Q: What does r²SCAN give for Li2Ni4GeSi (No. 123)?
A: The ρ(300 K) is 8.2 μΩ-cm.

Task: estimate the r²SCAN result for GdPd2Si2 (No. 139).
Answer: rigidity modulus 59.9 GPa and elastic modulus (E) 157 GPa

Task: estimate the r²SCAN+U result for Fe2O2Cl (No. 12).
Answer: ρ_calc 4.13 g/cm³ and energy above the convex hull of competing phases 120 meV/atom

Q: What does LDA give for 3R-CuInO2?
A: The electron band mass is 0.49 m_0.

Task: estimate the PBE result for ReOsB4 (No. 51).
Answer: calculated energy band gap 0.00 eV

Q: What does r²SCAN give for K2CoCuH6 (No. 225)?
A: The ρ_calc is 3.41 g/cm³ and the atomization energy per atom is 2.49 eV/atom.

Q: What does r²SCAN give for LiAlAs2O7 (C2)?
A: The electron band mass is 0.48 m_0.

Task: estimate the PBEsol result for Ta3W3Al2 (No. 155).
Answer: volume 16.1 Å3/atom

Task: estimate the r²SCAN+U result for BiMnO(BO3) (No. 62).
Answer: magnetic moment 0.00 μ_B/atom

Task: estimate the PET-OMAD-S (machine-learned potential) result for TaMo3 (Cmmm).
Answer: G_Hill 82.19 GPa, polycrystalline Young's modulus (Hill) 221.2 GPa, Poisson's ratio ν_H in the Hill approximation 0.346, longitudinal sound speed in the polycrystalline material 5.329 km/s, transverse wave speed c_T in a polycrystalline solid 2.587 km/s and Debye characteristic temperature from elastic data 344.6 K

Q: What does AM05 give for rocksalt NaCl (at 2 gigapascals)?
A: The calculated energy band gap is 5.30 eV.
Experiment gives NaCl (rocksalt, Fm-3m) at ambient pressure a band gap of 8.4 eV (80 K, direct, Γ15(3/2)-Γ1 interband threshold, optical absorption).

Q: What does LDA give for a sheet of GaSe (two layers, turned 180°, Se over Ga)?
A: The bilayer binding energy is 0.144 J/m².

Q: What does LDA give for NiI (No. 225)?
A: The ΔE_f is 0.08 eV/atom.

Q: What does r²SCAN give for MgNi4Be3 (No. 123)?
A: The magnetic moment is 0.00 μ_B/atom.

Task: estimate the PBE result for Cu3VSe4 (No. 121).
Answer: magnetic moment 0.00 μ_B/atom

Task: estimate the PBEsol result for ordered Ga0.5Al0.5N (No. 156) (biaxially strained by +1% in the (11-20) plane).
Answer: lattice strain perpendicular to the (11-20) planes -0.609 %